Computed values

When Cs3RbAs4H4 in P1, #1 is calculated with DFT-HSE06, the lowest optical phonon at the zone centre (negative if imaginary) is 33.54 cm⁻¹. When CaYMgAl in F-43m, #216 is calculated with DFT-r2SCAN, the plasma frequency is 2.80 eV, the rms Fermi velocity is 4.44 ×10⁵ m/s and the resistivity times mean free path is 29.3 ×10⁻¹⁶ Ω m².